Formula; Space group; Method; Result
tetragonal Ti-Co-Os compound Ti8CoOs3; P4/mmm, no. 123; DFT (r2SCAN); "conventional cell volume 181.6 Å³; number of atoms in the cell 12"
rhombohedral Ni-Hg-Pb compound NiHg3Pb; R-3m, no. 166; DFT (r2SCAN); "conventional cell volume (hexagonal axes) 352.0 Å³; number of formula units Z 3"
orthorhombic Ge2Se3; Pnma, no. 62; r2SCAN+rVV10; conventional cell volume (Z = 4) 473.2 Å³
Cu2TlAlSe3S; P1; HSEsol; "conventional cell volume (8 atoms) 176.8 Å³; volume per atom 22.10 Å³"
InSb-I; -; DFT (PBEsol); "conventional cell volume 277.6 Å³; number of atoms in the cell 8"
Ag2Pb2Se3; C2/m; r2SCAN+SOC; "conventional cell volume 378.9 Å³; number of atoms in the cell 14"
Zn5HgSe2Te4; P3m1; Stillinger-Weber (force field); conventional cell volume (12 atoms) 325.9 Å³
Al4ZrTi2O12; R-3; DFT (PBEsol); "conventional cell volume (hexagonal axes) 558.6 Å³; number of atoms in the cell 57"
cubic strontium zirconium lead oxide (Sr2ZrPbO6); Fm-3m, no. 225; DFT (PBEsol); "conventional cell volume 582.4 Å³; number of atoms in the cell 40; volume per atom 14.56 Å³"
cubic magnesium nickel phosphide (Mg3Ni3P4); P-43m, no. 215; DFT (PBEsol); "conventional cell volume 158.9 Å³; number of atoms in the cell 10"
tetragonal Ca-Cd-Ag compound Ca2CdAg; P4/mmm, no. 123; DFT (r2SCAN); "conventional cell volume 105.7 Å³; number of formula units Z 1"
monoclinic LaSi3As5; P2_1, no. 4; r2SCAN+rVV10; conventional cell volume (72 atoms) 1660 Å³
monoclinic AgSbTe; C2/m, no. 12; r2SCAN+rVV10; conventional cell volume (12 atoms) 335.6 Å³
K2SrSnTe4; I-42m; HSE12s; "conventional cell volume 598.5 Å³; number of atoms in the cell 16"
monoclinic bismuth molybdenum oxide (Bi2MoO6); C2, no. 5; r2SCAN+D4; "conventional cell volume 535.3 Å³; number of formula units Z 4"
hexagonal Zr4C2AsSe; P-6m2, no. 187; hybrid DFT (HSE06); "conventional cell volume 129.9 Å³; number of formula units Z 1"
AlVO4; Cmcm; LDA+U; "conventional cell volume 250.9 Å³; number of formula units Z 4"
rhombohedral Mg5SSe4; R3m, no. 160; DFT (r2SCAN); "conventional cell volume (hexagonal axes) 766.2 Å³; number of formula units Z 3"
hexagonal tantalum lead selenide (TaPbSe2); P-6m2, no. 187; DFT (LDA); "conventional cell volume (4 atoms) 92.85 Å³; volume per atom 23.21 Å³"
rhombohedral MgCN2; R-3m, no. 166; PET-OMAD-S (machine-learned potential); conventional cell volume (hexagonal axes, Z = 3) 130.1 Å³
orthorhombic gallium aluminum arsenide (GaAlAs2); Pmn2_1, no. 31; DFT (r2SCAN); "conventional cell volume 182.6 Å³; number of formula units Z 2; volume per atom 22.82 Å³"
orthorhombic Cu-Pt-Al compound CuPtAl2; Pmmm, no. 47; r2SCAN+SOC; "conventional cell volume 54.77 Å³; number of atoms in the cell 4"
monoclinic barium lanthanum oxide (BaLa3O3); C2, no. 5; DFT (r2SCAN); "conventional cell volume 2118 Å³; number of atoms in the cell 84"
orthorhombic gallium molybdenum oxide (Ga2MoO5); Pnnm, no. 58; DFT (r2SCAN); "conventional cell volume 404.5 Å³; number of formula units Z 4; volume per atom 12.64 Å³"